Calculated properties

At the DFT (r2SCAN) level, InAg2PdBa (space group Imm2, orthorhombic) shows a permittivity at 633 nm (ε1) of -9.0 and a permittivity at 633 nm (ε2) of 12. According to DFT (r2SCAN), TiZr3 (space group P63/mmc, hexagonal) has a permittivity at 633 nm (ε1) of -2.3 and a permittivity at 633 nm (ε2) of 31. According to DFT (r2SCAN), Al4CoLaSi2 (space group P4/mmm, tetragonal) has a permittivity at 633 nm (ε1) of 4.5 and a permittivity at 633 nm (ε2) of 26. According to r²SCAN+rVV10, Bi2La2TeSe (space group P4mm, tetragonal) has a permittivity at 633 nm (ε1) of 5.5 and a permittivity at 633 nm (ε2) of 4.3. According to DFT (r2SCAN), Al3CoY3Ge2 (space group P-62m, hexagonal) has a permittivity at 633 nm (ε1) of 15 and a permittivity at 633 nm (ε2) of 20. According to DFT (r2SCAN), BiPt12Mg3 (space group P4/mmm, tetragonal) has a permittivity at 633 nm (ε1) of -5.3 and a permittivity at 633 nm (ε2) of 32. According to DFT (r2SCAN), SnY (space group Pnma, orthorhombic) has a permittivity at 633 nm (ε1) of 8.0 and a permittivity at 633 nm (ε2) of 16. At the DFT (r2SCAN) level, Sr2Rh4GaSb3 (space group P-4m2) shows a permittivity at 633 nm (ε1) of -3.3 and a permittivity at 633 nm (ε2) of 12.